At the r2SCAN meta-GGA level, MnCo3Ga2 (space group Cmmm) shows a net spin moment of 0.0 μ_B/atom.
According to r2SCAN+rVV10, SrZnBi2 (space group Pnma) has a main component Vzz of the EFG tensor at Sr of 0.77 ×10²¹ V/m², a (Vxx − Vyy)/Vzz at the Sr site of 0.50, a magnitude of CQ(Sr) of 5.69 MHz, a max. NQR freq. (Sr) of 0.929 MHz, a main component Vzz of the EFG tensor at Zn of -1.45 ×10²¹ V/m² and a (Vxx − Vyy)/Vzz at the Zn site of 0.26.
At the r2SCAN meta-GGA level, kurgantaite SrCaB5O9Cl·H2O shows a C24 of 11.0 GPa, a C25 of -6.9 GPa, a C26 of -12.9 GPa, a C34 of 6.0 GPa, a C35 of -12.1 GPa and a C36 of 1.9 GPa.
At the HSE06 hybrid DFT level, CaCo(SO4)2 (space group C2/m) shows a maximum absolute site-projected moment within Co spheres of 2.63 μ_B.
At the r2SCAN meta-GGA level, SrSi7P10 (space group P1) (600 K) shows a lattice thermal conductivity along the a axis of 1.2 W/m-K, a κph ∥ b of 1.1 W/m-K and a lattice thermal conductivity along the c axis of 1.0 W/m-K.
According to r2SCAN meta-GGA, Bi4GeTe7 (space group P-3m1) has a volume of 35 Å³ per atom.
At the r2SCAN meta-GGA level, a P dopant on a S site next to a Ti dopant on a Mo site (P_S–Ti_Mo) in 2H-MoS2 shows a double acceptor level (2−/−) above Ev of 0.47 eV.
According to r2SCAN meta-GGA, ScPd14Te (space group P4/mmm) has an average partial charge on scandium by Bader partitioning of 1.66 e, an average partial charge on palladium by Bader partitioning of -0.15 e and an average partial charge on tellurium by Bader partitioning of 0.44 e.